First-principles data

orthorhombic Ag$_{2}$In$_{2}$GaSn$_{3}$ in C222, No. 21 by DFT (r2SCAN) (remark: doubtful: the k-mesh, or the interpolation on it, may be too coarse) => lattice constant a 6.177 Å, lattice constant b 8.935 Å, lattice constant c 6.757 Å